Calculated properties

1. monoclinic Hf3Zr2N5 (space group Cm, monoclinic): hybrid DFT (HSE06) density of states within about 0.4 eV of the Fermi level 0.260 states/eV per atom